Pb2Ti3O8 (space group C2/m); DD-r²SCANH with spin-orbit coupling; calculated band gap: 3.55 eV